DFT results

[r2SCAN] HfOsSi (Ima2): formation energy per atom = -0.91 eV per atom
[r2SCAN] MgHf₂Ir₃ (P4/mmm): formation energy per atom = -0.88 eV per atom
[optB88-vdW] Ga2SbSe (P-3m1): formation energy per atom = -0.27 eV per atom
[r2SCAN] InGa5 (Immm): formation energy per atom = 0.10 eV per atom
[r2SCAN] Mg3Al2Si3O12 (Ia-3d): formation energy per atom = -3.11 eV per atom [experiment: formation enthalpy = -6286.5 kJ/mol (pyrope, 298 K, assessed for consistency with phase equilibria)]
[PET-MAD-S 1.6+D3(BJ) (machine-learned potential)] PdP₂S₆ (C2): formation energy per atom = -0.33 eV per atom
[PBE+D3] tetragonal dimanganese antimonide: formation energy per atom = 0.00 eV per atom [experiment: formation enthalpy = -0.113 eV/atom (298 K)]
[LDA] Ag₃Pt₅ (Amm2) (remark: doubtful: it includes the strain energy of another functional's geometry): formation energy per atom = 0.08 eV per atom